Calculations on trigonal AgI in P321 with r2SCAN meta-GGA yield a cell volume of 196.1 Å³, a number of formula units Z of 3 and a volume per atom of 32.69 Å³.